First-principles data

Within r2SCAN+rVV10, amorphous Hf49Al40Zn11 oxide (remark: a learned potential made the glass) is found to have a density of 7.07 g/cm³. the cesium calcium oxide CsCa3O (No. 38) was studied in r²SCAN, where its density equals 1.99 g/cm³, its energy above competing phases equals 81 meV/atom, its cohesive energy equals 3.16 eV/atom and its states at Fermi level equals 0.68 per eV per atom. the potassium sodium zinc oxide K2Na4Zn2O5 (No. 136) was studied in r2SCAN+rVV10, where its density equals 3.09 g/cm³, its energy above competing phases equals 40 meV/atom and its cohesive energy equals 3.33 eV/atom. the Ir-In-Al compound Ir6InAl (No. 123) was studied in r²SCAN, where its density equals 18.22 g/cm³, its mean distance to the nearest neighbour equals 2.707 Å, its lattice constant a equals 3.896 Å, its lattice constant c equals 7.778 Å and its mean distance from the Ir site to its 12 nearest neighbours equals 2.754 Å. Within r2SCAN+rVV10, the ruthenium phosphide Ru2P3 (No. 12) is found to have a density of 6.81 g/cm³, a cohesive energy of 5.36 eV/atom and a states at Fermi level of 0.289 per eV per atom. Within r2SCAN+rVV10, non-crystalline 68.4TiO2-31.6La2O3 (mol%) (remark: a learned potential made the glass) is found to have a density of 5.24 g/cm³. the copper iron aluminum oxide Cu8FeAl15O32 (No. 12) was studied in r2SCAN+U, where its density equals 4.66 g/cm³ and its energy above competing phases equals 47 meV/atom. Within r2SCAN+rVV10, amorphous Al67Si17La16 oxide (remark: a learned potential made the glass) is found to have a density of 3.68 g/cm³. Within r²SCAN, the Sr-Cu-Ga compound Sr6CuGa (No. 38) (remark: elastically unstable) is found to have a density of 2.94 g/cm³. the calcium cobalt vanadium nitride Ca6CoVN6 (No. 146) was studied in r²SCAN, where its density equals 3.32 g/cm³, its energy above competing phases equals 96 meV/atom and its cohesive energy equals 4.68 eV/atom. Within r2SCAN+rVV10, Mg8MoSn7Sb15Te (P1) is found to have a density of 4.69 g/cm³, an energy above competing phases of 118 meV/atom and a cohesive energy of 2.92 eV/atom. InMo7(P2O7)8 (No. 2) was studied in r2SCAN+U, where its density equals 3.46 g/cm³ and its energy above competing phases equals 6 meV/atom.